K$_4$BN$_2$Cl (C2/m) was studied in r2SCAN, where its volume equals 23.6 Å³/atom. Sr$_2$CaAlO$_4$F (Fmmm) was studied in r2SCAN, where its electronic permittivity equals 3.21, its ionic permittivity equals 12.6, its refractive index equals 1.79, its birefringence equals 0.008, its reflectance below the gap equals 0.080 and its electronic polarisability equals 12.2 Å³ per formula unit.